Computed values

Within LDA, CsAgTe (space group P-6m2) is found to have a lowest optical phonon at the zone centre (negative if imaginary) of 60.44 cm⁻¹.
Within HSE06, La3CuZrS7 (space group P63) is found to have a theoretical smallest direct gap of 2.943 eV and a hole mass (harmonic mean over directions) of 1.177 m_e.
Within r²SCAN+rVV10, Ta3S2(010) on top of ScAs(100) is found to have a work of separation of 0.40 J/m², a shortest distance across of 2.82 Å and a contact potential of 0.62 eV.
tetragonal AuCsBr3 perovskite (space group I4/mmm, no. 139) was studied in r²SCAN+rVV10 shifted to the HSE06 gap, where its onset of direct absorption at 10 per μm equals 0.85 eV and its efficiency of an ideal solar cell 0.5 μm thick by direct absorption equals 23.4 %.
Pt7Lu (space group Fm-3m, no. 225) was studied in PET-OMAD-S (machine-learned potential), where its bulk modulus equals 215 GPa.
FeMnTi (space group Imma, no. 74) was studied in r²SCAN, where its permittivity at 633 nm (ε1) equals -3.1 and its permittivity at 633 nm (ε2) equals 31.
Within r²SCAN+rVV10, Bi3Cd2Sr2 (space group C2/m, no. 12) is found to have a shear modulus of 20 GPa and a Young's modulus of 50 GPa.
SnZnMg5 (space group P4/mmm, no. 123) was studied in r²SCAN, where its resistivity times mean free path along worst axis equals 20.6 ×10⁻¹⁶ Ω m².
Within LAK, 2H-YCuO2 (space group P63/mmc) is found to have a mean electron effective mass of 0.79 m_e.
Within r²SCAN+rVV10, UAcRb2S4 (space group P2/m, no. 10) is found to have a hole mass (along b) of 0.76 m_e and a hole mass (along a) of 24 m_e.
Within SCAN, Ir2YP2 (space group P4/nmm, no. 129) is found to have a density of states within about 0.2 eV of the Fermi level of 0.351 states/eV per atom.
Mo5Ta2Ti (space group I4/mmm, no. 139) (-1.6% axial strain in the [110] direction) was studied in EAM (force field), where its energy relative to the unstrained cell equals 3.369 meV/atom and its uniaxial stress, positive in tension equals -4.101 GPa.
In3Zn3Y2 (space group Pmmm, no. 47) was studied in r²SCAN, where its resistivity times mean free path along worst axis equals 16.8 ×10⁻¹⁶ Ω m².
Within r²SCAN, Zn2Ru2SrC (space group P4/mmm, no. 123) is found to have a formation energy of -0.17 eV/atom.
Within r²SCAN, Al4Cu2Y (space group Pnma, no. 62) is found to have a unscreened plasma energy of free electrons of 3.67 eV, a least unscreened plasma energy over polarisations of 2.41 eV, a lowest plasmon of 15.40 eV, a sunlight absorbed by an opaque piece of 40 %, a daylight through a 10 nm film of 15 % and a width of hyperbolic range of 0.00 eV.
Ba4MgC4N8F2 (space group P21/c, no. 14) was studied in r²SCAN, where its theoretical band gap equals 4.18 eV.